[HSE] Cd4OS3 in No. 31, (100) face, Cd termination above 2 S, from the bulk band edges: surface electron affinity (EA) = 5.16 eV
[HSE] Mo2SmRbO8 in No. 60, rubidium antisite on the samarium site (remark: further charges may be stable; 4f levels left out): (-1/-2) defect level above the top of the valence band = 1.85 eV, (-1/-2) defect level below the bottom of the conduction band = 3.25 eV
[r2SCAN+rVV10] RbCaBr3 in Pnma: Rb 4p electron count per atom (filled states) = 6.0, occupied Rb 4p band center relative to the valence band maximum = -8.73 eV, Br 4p electron count per atom (filled states) = 5.8, occupied Br 4p band center relative to the valence band maximum = -0.84 eV
[r²SCAN] Cr2AlNa3Se6 in No. 12: absolute difference between majority- and minority-spin VBM energies = 0.09 eV, width of the fully spin-polarized energy window above the CBM = 0.49 eV
[r²SCAN] La8PdAg2 in C2/m: nearest-neighbour bond length d(La–Ag) = 3.03 Å, nearest-neighbour bond length d(La–Pd) = 3.11 Å
[r²SCAN] Ga4Cu15Si in No. 123: Si 3p electron count per atom (filled states) = 3.4, occupied Si 3p band center relative to the Fermi level = -4.47 eV
[r2SCAN+U] IrPdNiO6 in No. 163: nearest-neighbour bond length d(Ir–O) = 1.93 Å, nearest-neighbour bond length d(Pd–O) = 1.99 Å, nearest-neighbour bond length d(Ni–O) = 2.08 Å
[HSE06 + SOC] D022 NbAl3 in I4/mmm, electrons: largest ratio of power factor to scattering time at room temperature = 1.3 ×10¹⁰ W/(m K² s), largest ratio of power factor to scattering time at 600 K = 3.9 ×10¹⁰ W/(m K² s), largest ratio of power factor to scattering time at 900 K = 6.8 ×10¹⁰ W/(m K² s)